At the r²SCAN + spin-orbit coupling level, V2Co9Ni (space group P4/mmm) shows an orbital moments (spins along c, V) of -0.017 μB, an orbital moments (spins along c, Ni) of 0.044 μB, an orbital moments (spins along a, V) of -0.017 μB and an orbital moments (spins along a, Ni) of 0.047 μB.

At the r²SCAN + spin-orbit coupling level, Fe3SiY2 (space group P63/mmc) shows an orbital moments (spins along c, Y) of -0.002 μB and an orbital moments (spins along a, Y) of -0.002 μB.

According to r²SCAN + spin-orbit coupling, Ti6Nb2Mo (space group P-3m1) has an orbital moments (spins along c, Nb) of -0.009 μB and an orbital moments (spins along a, Nb) of -0.009 μB.

According to r²SCAN + spin-orbit coupling, GdRhTe (space group F-43m) has an orbital moments (spins along a, Gd) of 0.004 μB and an orbital moments (spins along a, Rh) of 0.012 μB.

At the r²SCAN + spin-orbit coupling level, Y3Co2Zn4 (space group C2/m) shows an orbital moments (spins along b, Co) of 0.076 μB.

According to r²SCAN + spin-orbit coupling, AuNi3Pd2Se8 (space group R3m) has an orbital moments (spins along c, Ni) of 0.029 μB, an orbital moments (spins along a, Ni) of 0.029 μB and an orbital moments (spins along a, Au) of 0.009 μB.

At the r²SCAN + spin-orbit coupling level, FeIrZr (space group Imma) shows an orbital moments (spins along a, Fe) of 0.100 μB.

At the r²SCAN + spin-orbit coupling level, Cs2F5Mn (space group P4/mmm) shows an orbital moments (spins along c, Mn) of -0.026 μB.

According to r²SCAN + spin-orbit coupling, CrNi9Ti2 (space group P4/mmm) has an orbital moments (spins along c, Ti) of -0.003 μB and an orbital moments (spins along a, Ti) of -0.003 μB.

At the r²SCAN + spin-orbit coupling level, Ru3Ti4V (space group Pmmm) shows an orbital moments (spins along a, V) of -0.018 μB and an orbital moments (spins along b, V) of -0.019 μB.

At the r²SCAN + spin-orbit coupling level, TaFe4Ir (space group F-43m) shows an orbital moments (spins along a, Ta) of -0.070 μB, an orbital moments (spins along a, Fe) of 0.103 μB and an orbital moments (spins along a, Ir) of 0.138 μB.

At the r²SCAN + spin-orbit coupling level, Ta2CoAs (space group P21/m) shows an orbital moments (spins along b, Co) of 0.063 μB.